Simulation summary

Task: estimate the DFT-r2SCAN result for Sr2Ni3AgSb4 (No. 115).
Answer: reflectance (450 nm) 37 %, reflectance (550 nm) 29 %, reflectance (633 nm) 41 % and reflectance (650 nm) 45 %

Task: estimate the r2SCAN+rVV10 result for La8Bi3As3 (No. 5).
Answer: resistivity times mean free path along worst axis 53.2 ×10⁻¹⁶ Ω m² and spin polarisation of current -13 %

Task: estimate the r2SCAN shifted to the HSE06 gap result for Na3LiPu2O6 (C2/m).
Answer: refractive index at long wavelengths 1.94, electronic permittivity 3.77, refractive index at 589 nm 2.02, birefringence at long wavelengths 0.256, birefringence at 589 nm 0.348 and Abbe number 12

Q: What does r2SCAN + SOC give for positive charge carriers (holes) in CdO (No. 156) (remark: The undoped crystal's own electrons and holes change the coefficient by 10 μV/K or more up to 10¹⁹ per cm³ at 300 K, up to 10²⁰ at 600 K and up to 10²⁰ at 900 K, and the second set's often at heavier doping and lower temperature too. Those values, of which some even have their sign reversed, hang on the gap, and on giving electrons and holes the same relaxation time. r2SCAN usually makes a gap too narrow)?
A: The Seebeck coefficient at 900 K (doping 1e+18 per cm³) is -98 μV/K, the Seebeck coefficient at 900 K (doping 1e+19 per cm³) is -87 μV/K, the Seebeck coefficient at 900 K (doping 1e+20 per cm³) is 131 μV/K and the Seebeck coefficient at 900 K (doping 1e+21 per cm³) is 207 μV/K.